Computed values

Calculations on monoclinic As₂BaInRb (C2/m) with r²SCAN+rVV10 yield a NN In–As separation of 2.66 angstrom, a NN Ba–As separation of 3.20 angstrom and a NN Rb–As separation of 3.38 angstrom.